According to DFT-r2SCAN, β-brass (CuZn) (Pm-3m) has a daylight transmission at 10 nm thickness of 71 % and an absorptive part ε_2 of the interband dielectric function averaged from 800 to 2500 nm of 0.04.